Computed values

We ran GGA-PBEsol on InSc2Hf (space group P4/mmm) and found that its unit-cell volume (Z = 1) is 87.92 Å³.